DFT results

compound  symmetry  case  functional  remark  result
hexagonal SrPtAs  P63/mmc  -  r2SCAN  -  one-dimensional r.m.s. amplitude of vibration of strontium atoms at 0 K 0.044 angstrom; one-dimensional r.m.s. amplitude of vibration of platinum atoms at 0 K 0.036 angstrom; one-dimensional r.m.s. amplitude of vibration of arsenic atoms at 0 K 0.046 angstrom
tetragonal MgAl2SiN4  I-42m  positive charge carriers (holes)  HSE06+SOC  -  maximum PF/τ at 300 K 35 ×10¹⁰ W/(m K² s); maximum PF/τ at 600 K 51 ×10¹⁰ W/(m K² s); maximum PF/τ at 900 K 56 ×10¹⁰ W/(m K² s)
monoclinic NaH2AsO4·H2O  P21/m  -  r2SCAN+rVV10  -  one-dimensional r.m.s. amplitude of vibration of sodium atoms at 0 K 0.070 angstrom; one-dimensional r.m.s. amplitude of vibration of hydrogen atoms at 0 K 0.133 angstrom; one-dimensional r.m.s. amplitude of vibration of arsenic atoms at 0 K 0.042 angstrom; one-dimensional r.m.s. amplitude of vibration of oxygen atoms at 0 K 0.069 angstrom
MoNiPdPt  P4mm  -  r2SCAN  metallic, and in good metals electrons carry most of the heat  K/G 2.55; longitudinal sound velocity 5.16 km s⁻¹; shear-wave speed c_s 2.62 km s⁻¹; Debye-averaged speed of sound 2.93 km s⁻¹; T_D 362 K; κ_L,min 1.0 W/mK
orthorhombic Ba2ZnSb2(010) on top of tetragonal CsAuCl3(112)  -  -  r2SCAN+rVV10  -  interfacial work of separation 0.81 J/m2; minimum interfacial distance 2.99 angstrom; interfacial dipole -2.88 eV
orthorhombic Na2Au2Zn  Immm  -  r2SCAN  -  calculated SOC-corrected band gap 0.00 eV
orthorhombic zinc metastannate (ZnSnO3)  Pnma  -  r2SCAN  -  G 89.2 GPa; modulus of elasticity in tension 232 GPa; negative ratio of transverse to axial strain 0.30; theoretical density 7.01 g/cm^3; bulk modulus of elasticity 193 GPa; universal elastic anisotropy (A_U) 0.08
Hf3AlC2 MAX phase  -  silicon at an interstitial site (Si(i))  r2SCAN  -  Si–host binding energy for a single guest atom 0.86 eV; ΔV on adding one Si atom 2.1 Å3; Δμ_tot of the cell upon incorporation of a single Si atom 0.00 Bohr magnetons
orthorhombic YNi3Al2  Cmmm  -  r2SCAN  -  theoretical density 6.001 g/cm^3; mean NN distance 2.537 angstrom; cell parameter a 5.145 angstrom; unit-cell parameter b 8.520 angstrom; cell length c 4.027 angstrom; avg. 1NN shell distance (Ni site) 2.641 angstrom
tetragonal Ba3Hf2O7  I4/mmm  hydrogen at an interstitial site (H(i))  DD-RSH-CAM  -  transition level (-/+) above E_v 4.25 eV; transition level (-/+) below E_c 2.16 eV
orthorhombic Hf4CN3  Pmmm  -  PET-OMat-S (machine-learned potential)  -  lowest zone-center optical phonon frequency (negative if imaginary) 101.1 cm⁻¹
Na2AgAuTe2  Ama2  -  HSE06  -  hole effective mass m_h* harmonically averaged over directions 0.086 m0